MnHgF6 in #148 was studied in r2SCAN+U, where its effective valence band density of states (300 K) equals 6.9e+20 cm^-3, its separation of the two highest valence bands in the VBM spin channel equals 0.00 eV and its splitting between the highest spin-up and highest spin-down valence states equals 0.08 eV.
AmCm(PO4)2 in #119 was studied in r²SCAN, where its effective valence band density of states (300 K) equals 8.3e+20 cm^-3, its separation of the two highest valence bands in the VBM spin channel equals 0.00 eV and its splitting between the highest spin-up and highest spin-down valence states equals 1.39 eV.
OsTlKF6 in #5 was studied in r²SCAN, where its effective valence band density of states (300 K) equals 8e+20 cm^-3, its separation of the two highest valence bands in the VBM spin channel equals 2.95 eV and its splitting between the highest spin-up and highest spin-down valence states equals 0.61 eV.
Within r2SCAN+U+rVV10, MnCdBr4 in #166 is found to have an effective valence band density of states (300 K) of 1.6e+20 cm^-3, a separation of the two highest valence bands in the VBM spin channel of 0.00 eV and a splitting between the highest spin-up and highest spin-down valence states of 0.53 eV.
Eu3WO9B in #173 was studied in r²SCAN, where its effective valence band density of states (300 K) equals 9.4e+20 cm^-3, its separation of the two highest valence bands in the VBM spin channel equals 0.00 eV and its splitting between the highest spin-up and highest spin-down valence states equals 0.41 eV.
Mg30ZnNiO32 in P4/mmm was studied in r2SCAN+U, where its effective valence band density of states (300 K) equals 1.4e+20 cm^-3, its separation of the two highest valence bands in the VBM spin channel equals 0.00 eV and its splitting between the highest spin-up and highest spin-down valence states equals 0.29 eV.
Within r2SCAN+rVV10, CsPaBr4 in C2/m is found to have an effective valence band density of states (300 K) of 1.2e+21 cm^-3, a separation of the two highest valence bands in the VBM spin channel of 0.00 eV and a splitting between the highest spin-up and highest spin-down valence states of 2.83 eV.
Mn2MgSb4O12 in #1 was studied in r2SCAN+U, where its effective valence band density of states (300 K) equals 4.5e+20 cm^-3, its separation of the two highest valence bands in the VBM spin channel equals 0.22 eV and its splitting between the highest spin-up and highest spin-down valence states equals 0.28 eV.